Mg6Ni16Si7 (#225) by DFT-r2SCAN -> total magnetic moment per atom 0.00 μB per atom
Cu3Se2F2 (#14) by DFT-r2SCAN -> total magnetic moment per atom 0.00 μB per atom